{"compound": "NaCaLuH₆", "space_group": "P-6, hexagonal", "system": "at 2.5 GPa", "method": "Hartree-Fock", "lowest zone-center optical phonon frequency (negative if imaginary) [cm^-1]": 20.55}
{"compound": "AuCd", "space_group": "Pnma, orthorhombic", "method": "r²SCAN", "lowest zone-center optical phonon frequency (negative if imaginary) [cm^-1]": 44.45}
{"compound": "K₄Na₂AsBi", "space_group": "P-6m2, hexagonal", "method": "r²SCAN", "lowest zone-center optical phonon frequency (negative if imaginary) [cm^-1]": 41.70}
{"compound": "Be₂Zn₃Se₄Te", "space_group": "R3m, rhombohedral", "system": "-3% biaxial strain in the (11-20) plane, other dimensions held", "method": "r²SCAN", "lowest zone-center optical phonon frequency (negative if imaginary) [cm^-1]": 39.03}
{"compound": "Hf2WN3", "space_group": "Immm", "method": "PET-OMat-S (machine-learned potential)", "lowest zone-center optical phonon frequency (negative if imaginary) [cm^-1]": -137.9}
{"compound": "LuCoIrGe₂", "space_group": "I-4m2, tetragonal", "method": "PBEsol", "lowest zone-center optical phonon frequency (negative if imaginary) [cm^-1]": 92.59}
{"compound": "Rb₂OsF₆", "space_group": "Fm-3m, cubic", "method": "PBEsol", "lowest zone-center optical phonon frequency (negative if imaginary) [cm^-1]": 33.90}
{"compound": "LuSc₂N", "space_group": "R-3m, rhombohedral", "method": "MACE-MPA-0 (machine-learned potential)", "lowest zone-center optical phonon frequency (negative if imaginary) [cm^-1]": 56.62}
{"compound": "Pd₈SnGe", "space_group": "C2/m, monoclinic", "method": "PBEsol", "lowest zone-center optical phonon frequency (negative if imaginary) [cm^-1]": 64.64}
{"compound": "YAlI4", "space_group": "C2/m", "method": "r2SCAN+rVV10", "lowest zone-center optical phonon frequency (negative if imaginary) [cm^-1]": 35.84}
{"compound": "Au₂BrI", "space_group": "P4₂cm, tetragonal", "method": "MACE-MPA-0+D3(BJ) (machine-learned potential)", "lowest zone-center optical phonon frequency (negative if imaginary) [cm^-1]": 13.85}
{"compound": "InSbO₃", "space_group": "R3m, rhombohedral", "method": "SevenNet-0 (machine-learned potential)", "lowest zone-center optical phonon frequency (negative if imaginary) [cm^-1]": 103.9}
{"compound": "Rh10SnPb", "space_group": "C2/m", "method": "PET-OMat-S (machine-learned potential)", "lowest zone-center optical phonon frequency (negative if imaginary) [cm^-1]": 71.59}
{"compound": "MgCrCl₆", "space_group": "R-3, rhombohedral", "method": "HSE06", "lowest zone-center optical phonon frequency (negative if imaginary) [cm^-1]": 97.72}
{"compound": "MgZnO₂", "space_group": "Cmmm, orthorhombic", "method": "PBEsol", "lowest zone-center optical phonon frequency (negative if imaginary) [cm^-1]": 62.84, "directionally averaged lattice thermal conductivity κL at room temperature [W/m·K]": 26.32, "average κL at room temperature (isotopically pure) [W/m·K]": 27.92}
{"compound": "Si3CSn2", "space_group": "Imm2", "system": "+0.75% biaxial strain in the (100) plane", "method": "PBEsol", "lowest zone-center optical phonon frequency (negative if imaginary) [cm^-1]": 59.62}
{"compound": "CuAu-ordered CuInS2", "space_group": "P-4m2", "system": "+3% biaxial strain in the (100) plane, other dimensions held", "method": "BEEF-vdW", "lowest zone-center optical phonon frequency (negative if imaginary) [cm^-1]": 63.25}
{"compound": "Sr₂Au₂Al", "space_group": "Fdd2, orthorhombic", "method": "PBEsol", "lowest zone-center optical phonon frequency (negative if imaginary) [cm^-1]": 39.85}
{"compound": "AgLiHgSiS₄", "space_group": "I-4, tetragonal", "system": "on the lattice of AgLiHgSiSe4", "method": "Hartree-Fock+SOC", "lowest zone-center optical phonon frequency (negative if imaginary) [cm^-1]": 31.15}
{"compound": "RbAlSi", "space_group": "P-6m2, hexagonal", "method": "r²SCAN", "lowest zone-center optical phonon frequency (negative if imaginary) [cm^-1]": 82.15}
{"compound": "TaAgZnIn", "space_group": "P4mm", "method": "HISS", "lowest zone-center optical phonon frequency (negative if imaginary) [cm^-1]": 80.28}
{"compound": "titanium disulfide", "space_group": "Pbca, orthorhombic", "method": "PBEsol", "lowest zone-center optical phonon frequency (negative if imaginary) [cm^-1]": 80.05}
{"compound": "Si5CGe4", "space_group": "R3m", "system": "-3% uniaxial strain along [0001], other dimensions held", "method": "r²SCAN", "lowest zone-center optical phonon frequency (negative if imaginary) [cm^-1]": 63.52}
{"compound": "Cu3Au-type ZrIr₃", "method": "HSE06", "lowest zone-center optical phonon frequency (negative if imaginary) [cm^-1]": 146.9}